Computed values

Within r2SCAN with HSE06's shift, a-Se-Te-As (36 at.% Te and 23 at.% As, balance Se) (remark: a learned potential made the glass; this method failed a lab check: Tauc gap, between like materials) is found to have a calculated Tauc band gap of 0.906 eV.